[r²SCAN] AgPdTeO6 (space group P-31c): sizes of spin moments (with spin-orbit coupling, Ag) = 0.44 μB, net spin moment (with spin-orbit coupling) = 0.99 μB per formula unit
[r²SCAN] intermetallic SrPt3Al9 (space group R32, rhombohedral): absorption of a small sphere in water (400 to 700 nm) = 10 μm²/μm³, absorption of a small sphere in water (700 to 1350 nm) = 6.9 μm²/μm³
[r2SCAN+rVV10] Cs5O2 (cesium oxide) (space group C2/c, monoclinic): field gradient Vzz (O) = -2.06 ×10²¹ V/m², field gradient's asymmetry (O) = 0.59, quadrupole coupling size (O) = 1.27 MHz, highest NQR line (O) = 0.360 MHz
[r²SCAN] NaAc2TaO6 (sodium actinium tantalum oxide) (space group P21/c, monoclinic): energy above hull = 0.0 meV/atom, cohesive energy = 6.66 eV/atom, density = 8.60 g/cm³, formation energy with spin-orbit coupling = -3.340 eV/atom
[r²SCAN] NiZnGa4 (space group I4/mcm): electrons per atom (filled shells, Ni 3d) = 8.9, band centre from the Fermi level (filled shells, Ni 3d) = -2.33 eV, electrons per atom (filled shells, Zn 3d) = 9.9, band centre from the Fermi level (filled shells, Zn 3d) = -7.82 eV, electrons per atom (filled shells, Ga 4s) = 1.2, band centre from the Fermi level (filled shells, Ga 4s) = -6.15 eV
[r²SCAN] intermetallic Ce2Ir3Be (space group R-3m, rhombohedral): plasma frequency = 2.58 eV, rms Fermi velocity = 2.26 ×10⁵ m/s, resistivity times mean free path = 20.4 ×10⁻¹⁶ Ω m², lowest plasma frequency = 2.20 eV, highest plasma frequency = 3.20 eV, resistivity times mean free path along best axis = 14.1 ×10⁻¹⁶ Ω m²
[r2SCAN+rVV10] K4Nd3TbSe8 (potassium neodymium terbium selenide) (space group R-3m, rhombohedral): nearest neighbours (Tb–Se) = 2.91 Å, nearest neighbours (Nd–Se) = 2.96 Å, nearest neighbours (K–Se) = 3.28 Å
[GGA-PBEsol] intermetallic TaCoPt2Al4 (space group P4/mmm, tetragonal): net magnetic moment = 0.1 μB/atom
[r²SCAN] WO2(TeO3) (space group Cc, monoclinic) (remark: signs depend on the cell's orientation): piezoelectric stress coefficient (e11) = 3.06 C/m², piezoelectric stress coefficient (e12) = -0.03 C/m², piezoelectric stress coefficient (e13) = -0.02 C/m², piezoelectric stress coefficient (e15) = 2.92 C/m², piezoelectric stress coefficient (e24) = 0.06 C/m², piezoelectric stress coefficient (e26) = 0.41 C/m²
[r²SCAN] MgH2Se2O8 (space group P21/c), (001) surface, ending in half a plane of Mg over O: calculated gap at face = 3.79 eV
[r2SCAN+rVV10] Rb2CaGeI6 (space group Fm-3m, cubic): distance to the next valence band = 0.00 eV
[r²SCAN] intermetallic HfMoAl (space group Pnma, orthorhombic): states at Fermi level with spin-orbit coupling = 0.50 per eV per atom
[r²SCAN] YSe (yttrium selenide) (space group P-6m2, hexagonal): net magnetic moment = 0.4 μB/atom
[HSE06+BSE] Zr2PtS6 (space group P-31m): median energy of the optical transitions = 3.785 eV
[r²SCAN] intermetallic BaRhAgSn2 (space group I-4m2, tetragonal): states at the Fermi level = 0.72 per eV per atom
[r²SCAN] Au(AsF6)F (space group Imma, orthorhombic): field gradient Vzz (As) = -5.60 ×10²¹ V/m², field gradient's asymmetry (As) = 0.11, quadrupole coupling size (As) = 42.1 MHz, highest NQR line (As) = 21.1 MHz
[r²SCAN] intermetallic Sc2Zr3Al3 (space group Pm, monoclinic): states at the Fermi level = 0.60 per eV per atom
[rev-vdW-DF2] alpha-MnSO4: calculated band gap = 2.3 eV
[r²SCAN] Ba5V3O12F apatite, T = 300 K: cubic forces at classical thermal displacements percent of harmonic = 16, four phonon percent of heat carrying phonons scattering = 16, tunnelling percent of conductivity = 30
[r²SCAN] K2CdO2 (potassium cadmium oxide) (space group Pbcn, orthorhombic): strongest infrared line = 321 cm-1, strongest infrared line's intensity = 583 km/mol, total infrared intensity = 1815 km/mol, highest polar longitudinal frequency = 478 cm-1
[r²SCAN] intermetallic Zr4AgZn3 (space group P4/mmm, tetragonal): states at the Fermi level = 0.98 per eV per atom
[r2SCAN shifted to the HSE06 gap] K4(H6TeO6)(P4O12)·2H2O (space group C2/c, monoclinic): refractive index at long wavelengths = 1.54, electronic permittivity = 2.37, refractive index at 589 nm = 1.55, birefringence at long wavelengths = 0.017, birefringence at 589 nm = 0.017, Abbe number = 75
[r²SCAN] wurtzite-kesterite Ag2ZnSiS4: strongest infrared line = 502 cm-1, strongest infrared line's intensity = 601 km/mol, total infrared intensity = 2546 km/mol, highest polar longitudinal frequency = 534 cm-1
[r2SCAN+U shifted to the HSE06 gap] K3MnF6 (potassium manganese fluoride) (space group P21/c, monoclinic): refractive index at 589 nm (at 50° from c) = 1.41, refractive index at 589 nm (along b) = 1.45, refractive index at 589 nm (at 18° from a) = 1.46
[r2SCAN+rVV10 shifted to the HSE06 gap] AgI (space group P63mc): calculated onset above band gap = 0.05 eV, onset of direct absorption at 10 per μm = 3.82 eV, direct absorption at 589 nm = 0.00 per μm, efficiency of an ideal solar cell 0.5 μm thick by direct absorption = 10.7 %
[r2SCAN, from the optical spectrum] CaPd3P (calcium palladium phosphide) (space group Aea2, orthorhombic): plasma energy of the free electrons = 2.74 eV
[r²SCAN] Mg4GeSi (space group R-3m): mean phonon frequency (Mg) = 219 cm-1, mean phonon frequency (Ge) = 152 cm-1, mean phonon frequency (Si) = 254 cm-1
[r²SCAN] CaY2Co (space group C2/m): nearest neighbours (Y–Co) = 2.81 Å, nearest neighbours (Ca–Ca) = 3.61 Å
[r2SCAN with HSE06 band edges] Ba4Nb2TeO12 (space group R3m), interstitial O, in the growth that favours it most (remark: further charges may be stable): formation energy with Fermi level at valence band top (charge +4) = -0.40 eV, formation energy with Fermi level at valence band top (charge +3) = -0.11 eV, formation energy with Fermi level at valence band top (charge +2) = 0.55 eV, formation energy with Fermi level at valence band top (charge +1) = 1.28 eV, formation energy with Fermi level at valence band top (charge 0) = 2.50 eV, formation energy with Fermi level at valence band top (charge -1) = 5.05 eV
[PET-OMat-S (machine-learned potential)] intermetallic KLiMg2Bi2 (space group P4mm, tetragonal): volume = 33 Å³/atom
[r²SCAN] Ti3Mo4C7 (space group R-3m), (01-18) surface: surface energy = 2.9 J/m2
[r2SCAN+rVV10] monoclinic Cu2SnS3 (010)/cubic HgF2 (110): work of separation = 1.57 J/m², shortest distance across = 2.00 Å